Simulation summary

Crystal, Space group, Method, Result
monoclinic HfNb4, C2/m, optB86b-vdW, unit cell volume 186.4 Å³; number of atoms in the cell 10
rhombohedral Pb4P5N3, R3, OFR2, "unit cell volume (hexagonal axes, Z = 3) 753.9 Å³"
monoclinic Cs2NaGaI4, P2/m, vdW-DF3-opt1, conventional cell volume 343.2 Å³; number of atoms in the cell 8
cubic Rh2NiAl, Fm-3m, PET-OMat-S (machine-learned potential), unit cell volume 210.3 Å³; number of formula units Z 4; volume per atom 13.14 Å³
monoclinic Ca8Gd15AuO32, C2/m, r²SCAN, volume of the conventional unit cell 1833 Å³; number of atoms in the cell 112; volume per atom 16.37 Å³
rhombohedral GaAl3Sb4, R3m, PET-OMat-S (machine-learned potential), unit cell volume (hexagonal axes) 724.2 Å³; number of formula units Z 3; volume per atom 30.17 Å³
HfZr3Pt2, P4mm, mBEEF, unit cell volume 116.2 Å³; number of atoms in the cell 6
orthorhombic Ca2MgO3, Immm, GGA-PBEsol, unit-cell volume 146.8 Å³; number of formula units Z 2